Calculated properties

compound & symmetry & case & functional & remark & result \\
\hline
Ti6GaAs2 & P-62m & - & r2SCAN & - & states at the Fermi level 0.35 per eV per atom \\
AgPaS$_3$ & Pmc2$_1$ & - & r2SCAN & - & nearest neighbours (Ag–S) 2.52 Å; nearest neighbours (Pa–S) 2.58 Å \\
Ga3AlSb4 & P-43m & 121Sb Mössbauer spectrum & r2SCAN+rVV10 & - & isomer shift against InSb (Sb) 0.92 mm/s; quadrupole coupling (Sb) 2.82 mm/s; field gradient Vzz (Sb) -6.44 ×10²¹ V/m²; field gradient's asymmetry (Sb) 0.00 \\
Mg$_3$Au$_4$Zn & P4/mmm & (110) surface, film thickness 9.2 Å & HSE06 & doubtful: it includes the strain energy of another functional's geometry & surface energy 0.86 J/m² \\
RhBi2 & P21/c & - & HSE06 + spin-orbit coupling & - & undoped Seebeck coefficient (third, 300 K) 61 μV/K; undoped Seebeck coefficient (third, 600 K) 15 μV/K; undoped Seebeck coefficient (third, 900 K) -22 μV/K \\
ScMg$_4$Rh$_5$ & P4/mmm & - & r2SCAN & - & width of hyperbolic range 0.00 eV; mean interband ε2 from 800 to 2500 nm 21 \\
V$_4$O$_3$F$_9$ & C2 & (001) surface, terminated by a half-occupied layer of O over F, from the bulk band edges & r2SCAN+U & - & surface ionization energy 7.50 eV \\
Na$_2$SrSnSe$_4$ & I$\bar{4}$2m & - & HSE06+D3 & - & volume 27.0 Å³ per atom \\
Ca$_3$GaN$_3$ & P6$_3$/m & 300 K & r2SCAN & - & frequency below which heat is carried in 100 nm grains (50%) 94 cm-1; frequency below which heat is carried in 100 nm grains (90%) 235 cm-1 \\
K2CeTeO6 & Fm-3m & - & r2SCAN & - & highest NQR line (O) 2.04 MHz \\
MoPd3 & I4/mmm & - & SevenNet-0 (machine-learned potential) & - & lowest optical phonon at the zone centre (negative if imaginary) 78.95 cm⁻¹ \\
CdGaIO$_6$ & P$\bar{3}$1c & - & r2SCAN & - & gap slope with pressure 37.8 meV/GPa; calculated gap slope with log volume -4.53 eV; calculated least direct gap slope with log volume -4.35 eV; hydrostatic bulk modulus 120 GPa \\